First-principles data

- LaYO3 [C2]: r²SCAN stiffness coefficient c44 57.5 GPa, stiffness coefficient c55 43.0 GPa, stiffness coefficient c66 57.1 GPa, stiffness coefficient c15 1.1 GPa, stiffness coefficient c25 0.6 GPa, stiffness coefficient c35 1.1 GPa